orthorhombic LaBiScO2 (No. 63)
functional: DFT-r2SCAN
Bi 6p PDOS per atom integrated over occupied states: 3.7
occupied Bi 6p band centre relative to E_F: -1.91 eV
Sc 3d PDOS per atom integrated over occupied states: 1.3
occupied Sc 3d band centre relative to E_F: -4.68 eV
O 2p PDOS per atom integrated over occupied states: 4.8
occupied O 2p band centre relative to E_F: -4.99 eV

monoclinic MnAu8Ga2 (No. 12)
functional: DFT-r2SCAN
Ga 4p PDOS per atom integrated over occupied states: 2.5
occupied Ga 4p band centre relative to E_F: -4.43 eV

KNpO2(CO3) (P63/mmc)
functional: r2SCAN+U
K 3p PDOS per atom integrated over occupied states: 6.0
VBM-referenced center of mass of the occupied K 3p partial DOS: -12.79 eV
Np 6d PDOS per atom integrated over occupied states: 1.5
VBM-referenced center of mass of the occupied Np 6d partial DOS: -4.23 eV
Np 5f PDOS per atom integrated over occupied states: 3.9
VBM-referenced center of mass of the occupied Np 5f partial DOS: -1.25 eV

monoclinic NiBiAs (No. 14)
functional: DFT-r2SCAN
Ni 3d PDOS per atom integrated over occupied states: 8.8
occupied Ni 3d band centre relative to E_F: -2.43 eV
Bi 6s PDOS per atom integrated over occupied states: 1.9
occupied Bi 6s band centre relative to E_F: -11.10 eV
Bi 6p PDOS per atom integrated over occupied states: 3.0
occupied Bi 6p band centre relative to E_F: -3.39 eV

orthorhombic Sr2Mg5Zn3 (No. 36)
functional: DFT-r2SCAN
Zn 3d PDOS per atom integrated over occupied states: 10
occupied Zn 3d band centre relative to E_F: -7.30 eV

tetragonal TaNbMo2 (No. 123)
functional: DFT-r2SCAN
Ta 5d PDOS per atom integrated over occupied states: 3.9
occupied Ta 5d band centre relative to E_F: -2.04 eV
Nb 4d PDOS per atom integrated over occupied states: 4.2
occupied Nb 4d band centre relative to E_F: -2.08 eV
Mo 4d PDOS per atom integrated over occupied states: 5.3
occupied Mo 4d band centre relative to E_F: -1.98 eV

monoclinic LaRhGe (No. 14)
functional: DFT-r2SCAN
Ge 4s PDOS per atom integrated over occupied states: 1.4
occupied Ge 4s band centre relative to E_F: -8.92 eV
Ge 4p PDOS per atom integrated over occupied states: 2.8
occupied Ge 4p band centre relative to E_F: -2.86 eV

Tl2ThBr6 (P21/c)
functional: r2SCAN+rVV10
Br 4p PDOS per atom integrated over occupied states: 5.3
VBM-referenced center of mass of the occupied Br 4p partial DOS: -1.38 eV

orthorhombic K2AuSb (No. 63)
functional: r2SCAN+rVV10
Sb 5p PDOS per atom integrated over occupied states: 4.4
VBM-referenced center of mass of the occupied Sb 5p partial DOS: -1.41 eV

monoclinic Hf3Ni2Rh2As4 (No. 6)
functional: DFT-r2SCAN
Hf 5d PDOS per atom integrated over occupied states: 3.1
occupied Hf 5d band centre relative to E_F: -3.05 eV
Ni 3d PDOS per atom integrated over occupied states: 8.9
occupied Ni 3d band centre relative to E_F: -2.18 eV
Rh 4d PDOS per atom integrated over occupied states: 8.3
occupied Rh 4d band centre relative to E_F: -2.82 eV

orthorhombic SrMg5Au2 (No. 71)
functional: DFT-r2SCAN
Au 5d PDOS per atom integrated over occupied states: 9.8
occupied Au 5d band centre relative to E_F: -5.13 eV

tetragonal Fe2Pt9Zn (No. 123)
functional: DFT-r2SCAN
Fe 3d PDOS per atom integrated over occupied states: 6.4
occupied Fe 3d band centre relative to E_F: -4.14 eV
Pt 5d PDOS per atom integrated over occupied states: 9.0
occupied Pt 5d band centre relative to E_F: -3.56 eV
Zn 3d PDOS per atom integrated over occupied states: 10
occupied Zn 3d band centre relative to E_F: -7.13 eV

rhombohedral Ac6BiO12 (No. 148)
functional: DFT-r2SCAN
Bi 6s PDOS per atom integrated over occupied states: 1.1
occupied Bi 6s band centre relative to E_F: -8.02 eV
Bi 6p PDOS per atom integrated over occupied states: 1.1
occupied Bi 6p band centre relative to E_F: -3.37 eV
Ac 6d PDOS per atom integrated over occupied states: 1.1
occupied Ac 6d band centre relative to E_F: -1.72 eV

orthorhombic Fr2ScTe3 (No. 63)
functional: r2SCAN+rVV10
Sc 3d PDOS per atom integrated over occupied states: 1.7
occupied Sc 3d band centre relative to E_F: -2.07 eV
Te 5s PDOS per atom integrated over occupied states: 1.8
occupied Te 5s band centre relative to E_F: -10.67 eV
Te 5p PDOS per atom integrated over occupied states: 4.8
occupied Te 5p band centre relative to E_F: -2.06 eV

Tl4CeS4 (C2/m)
functional: r2SCAN+rVV10
S 3p PDOS per atom integrated over occupied states: 4.5
VBM-referenced center of mass of the occupied S 3p partial DOS: -1.92 eV

tetragonal MgAu3Al2 (No. 123)
functional: DFT-r2SCAN
Au 5d PDOS per atom integrated over occupied states: 9.7
occupied Au 5d band centre relative to E_F: -5.80 eV
Al 3p PDOS per atom integrated over occupied states: 2.5
occupied Al 3p band centre relative to E_F: -4.99 eV